Sr2YNbO6 [P21/c] by r²SCAN → CBM effective mass 1.00 mₑ
orthorhombic Au$_5$AgLa$_6$ [#71] by r²SCAN → 400–700 nm absorption cross section per volume of a sphere in water in the small-particle limit 33 μm²/μm³, 700–1350 nm absorption cross section per volume of a sphere in water in the small-particle limit 7.2 μm²/μm³
tetragonal Al$_8$Mn$_4$Y [#139] by r²SCAN → bulk elastic modulus 96 GPa
cubic Mn$_2$CuS$_4$ [#227] by r²SCAN + spin-orbit coupling → copper orbital moment m$_{orb}$ for S ∥ a 0.015 μB
triclinic AuPS$_4$(101) slab [#2], S termination above 2 S, from the bulk band edges by r²SCAN+rVV10 → E$_{vac}$ − E$_{CBM}$ 4.81 eV
orthorhombic ScCuS$_2$ [#62], 300 K by r²SCAN → cubic-to-harmonic force ratio in percent at classical thermal displacements 23, % of heat-carrying phonon scattering from 4ph processes 15, percentage of lattice thermal conductivity from wave-like tunnelling 12
BaMg3S4 [P63/mmc], on the lattice of BaMg3Se4 by r²SCAN → calculated energy gap 2.45 eV
orthorhombic In$_9$Ir$_4$Sc$_{11}$ [#65] by r²SCAN → In 5p electron count per atom (filled states) 2.5, band center ε_5p − E$_F$ of occupied In states -2.61 eV
Bi2FeTiO6 [P21/c] by r²SCAN+U shifted to the HSE06 gap → calculated absorption onset energy minus bandgap 0.30 eV, direct absorption onset at α = 10 μm⁻¹ 3.61 eV, absorption coefficient at 589 nm from direct transitions 0.00 per μm, ideal solar cell efficiency for a 0.5 μm thick absorber with direct absorption only 8.9 %
Y2SnN [R-3m] by r²SCAN → Y 4d electron count per atom (filled states) 1.8, band center ε_4d − E$_F$ of occupied Y states -2.64 eV, Sn 5s electron count per atom (filled states) 1.5, band center ε_5s − E$_F$ of occupied Sn states -7.33 eV, Sn 5p electron count per atom (filled states) 2.8, band center ε_5p − E$_F$ of occupied Sn states -2.32 eV
Al$_2$O$_3$ (100) (C2/m)/GaSb (110) (F-43m) by r²SCAN+rVV10 with HSE06 band edges → valence-band offset (film minus the substrate) -3.42 eV, conduction-band offset (film minus the substrate) 2.60 eV
triclinic NiCoThLa$_{10}$Sb$_{11}$(011) slab [#1] by r²SCAN → specific surface energy 0.89 J/m^2